crystal; symmetry; theory; remark; largest atomic moment [μB]; magnetisation [T]; size of the spin polarisation at Fermi level [%]; lead of parallel spins over the best other order [meV per magnetic atom]; lab value
YbMo6S8; R-3; r2SCAN meta-GGA; the magnetic order is undecided; 0.36; 0.02; 42; 1; ordered moment 1.7 μB (Chevrel phase, for Yb, on Yb3+ ions only, about half of the Yb, Mössbauer spectroscopy)
CeCuIn; P-62m, No. 189; r2SCAN meta-GGA; the magnetic order is undecided; 1.05; 0.22; 51; 0.0; -